First-principles data

D023 hafnium trialuminide was studied in r²SCAN, where its lowest principal value of ρ_e-ph at 300 K from the r2SCAN functional equals 9.18 μΩ-cm, its ρ_max/ρ_min over crystal directions in r2SCAN equals 2.05, its phonon-limited resistivity at 77 K from the Ziman formula (r2SCAN) equals 1.20 μΩ-cm, its phonon-limited temperature coefficient of resistivity α (r2SCAN, 300 K) equals 0.393 % per K, its τ_Drude (300 K, r2SCAN) equals 20.2 fs and its intraband plasma energy at the r2SCAN level equals 4.68 eV.
Cu3Au-type TaIr₃ was studied in r²SCAN, where its lowest principal value of ρ_e-ph at 300 K from the r2SCAN functional equals 7.75 μΩ-cm, its ρ_max/ρ_min over crystal directions in r2SCAN equals 1, its phonon-limited resistivity at 77 K from the Ziman formula (r2SCAN) equals 1.13 μΩ-cm, its phonon-limited temperature coefficient of resistivity α (r2SCAN, 300 K) equals 0.36 % per K, its Drude relaxation time at 300 K equals 21.8 fs and its intraband plasma energy at the r2SCAN level equals 5.38 eV.
Within r²SCAN, Y₃InN (#221) is found to have a lowest principal value of ρ_e-ph at 300 K from the r2SCAN functional of 25.14 μΩ-cm, a ρ_max/ρ_min over crystal directions in r2SCAN of 1, a phonon-limited resistivity at 77 K from the Ziman formula (r2SCAN) of 3.23 μΩ-cm, a phonon-limited temperature coefficient of resistivity α (r2SCAN, 300 K) of 0.39 % per K, a Drude relaxation time at 300 K of 19.7 fs and an intraband plasma energy at the r2SCAN level of 3.14 eV.
Within r²SCAN, C15 yttrium dialuminide is found to have a lowest principal value of ρ_e-ph at 300 K from the r2SCAN functional of 28.50 μΩ-cm, a ρ_max/ρ_min over crystal directions in r2SCAN of 1, a phonon-limited resistivity at 77 K from the Ziman formula (r2SCAN) of 3.22 μΩ-cm, a phonon-limited temperature coefficient of resistivity α (r2SCAN, 300 K) of 0.38 % per K, a Drude relaxation time at 300 K of 12.4 fs and an intraband plasma energy at the r2SCAN level of 3.72 eV.
half-Heusler MgCuBi was studied in r²SCAN, where its lowest principal value of ρ_e-ph at 300 K from the r2SCAN functional equals 17.68 μΩ-cm.
MgAu₅ (#189) was studied in r²SCAN, where its lowest principal value of ρ_e-ph at 300 K from the r2SCAN functional equals 5.60 μΩ-cm, its ρ_max/ρ_min over crystal directions in r2SCAN equals 1.25, its phonon-limited resistivity at 77 K from the Ziman formula (r2SCAN) equals 1.42 μΩ-cm, its phonon-limited temperature coefficient of resistivity α (r2SCAN, 300 K) equals 0.34 % per K, its Drude relaxation time at 300 K equals 13.0 fs and its intraband plasma energy at the r2SCAN level equals 7.61 eV.
Sc3AlN (Pm-3m) was studied in r²SCAN, where its lowest principal value of ρ_e-ph at 300 K from the r2SCAN functional equals 22.65 μΩ-cm, its ρ_max/ρ_min over crystal directions in r2SCAN equals 1, its phonon-limited resistivity at 77 K from the Ziman formula (r2SCAN) equals 1.74 μΩ-cm, its phonon-limited temperature coefficient of resistivity α (r2SCAN, 300 K) equals 0.42 % per K, its τ_Drude (300 K, r2SCAN) equals 22.5 fs and its intraband plasma energy at the r2SCAN level equals 3.10 eV.
Within r²SCAN, Li₂YIn (#225) is found to have a lowest principal value of ρ_e-ph at 300 K from the r2SCAN functional of 48.94 μΩ-cm, a ρ_max/ρ_min over crystal directions in r2SCAN of 1, a phonon-limited resistivity at 77 K from the Ziman formula (r2SCAN) of 8.66 μΩ-cm, a phonon-limited temperature coefficient of resistivity α (r2SCAN, 300 K) of 0.37 % per K, a τ_Drude (300 K, r2SCAN) of 22.6 fs and an intraband plasma energy at the r2SCAN level of 2.10 eV.
ScMgIrPt (#216) was studied in r²SCAN, where its lowest principal value of ρ_e-ph at 300 K from the r2SCAN functional equals 8.35 μΩ-cm, its ρ_max/ρ_min over crystal directions in r2SCAN equals 1, its phonon-limited resistivity at 77 K from the Ziman formula (r2SCAN) equals 1.39 μΩ-cm, its phonon-limited temperature coefficient of resistivity α (r2SCAN, 300 K) equals 0.365 % per K, its Drude relaxation time at 300 K equals 44.2 fs and its intraband plasma energy at the r2SCAN level equals 3.64 eV.
Within r²SCAN, ZrAs₂ (zirconium diarsenide) (#129) is found to have a lowest principal value of ρ_e-ph at 300 K from the r2SCAN functional of 17.81 μΩ-cm, a ρ_max/ρ_min over crystal directions in r2SCAN of 5.61, a phonon-limited resistivity at 77 K from the Ziman formula (r2SCAN) of 3.74 μΩ-cm, a phonon-limited temperature coefficient of resistivity α (r2SCAN, 300 K) of 0.36 % per K, a τ_Drude (300 K, r2SCAN) of 7.2 fs and an intraband plasma energy at the r2SCAN level of 5.27 eV.
Within r²SCAN, LaPd2Pt (P4/mmm) is found to have a lowest principal value of ρ_e-ph at 300 K from the r2SCAN functional of 7.39 μΩ-cm, a ρ_max/ρ_min over crystal directions in r2SCAN of 1.32, a phonon-limited resistivity at 77 K from the Ziman formula (r2SCAN) of 1.80 μΩ-cm, a phonon-limited temperature coefficient of resistivity α (r2SCAN, 300 K) of 0.35 % per K, a Drude relaxation time at 300 K of 25.5 fs and an intraband plasma energy at the r2SCAN level of 4.67 eV.
NaPd2 (Fd-3m) was studied in r²SCAN, where its lowest principal value of ρ_e-ph at 300 K from the r2SCAN functional equals 9.90 μΩ-cm, its ρ_max/ρ_min over crystal directions in r2SCAN equals 1, its phonon-limited resistivity at 77 K from the Ziman formula (r2SCAN) equals 1.84 μΩ-cm, its phonon-limited temperature coefficient of resistivity α (r2SCAN, 300 K) equals 0.35 % per K, its Drude relaxation time at 300 K equals 19.1 fs and its intraband plasma energy at the r2SCAN level equals 5.08 eV.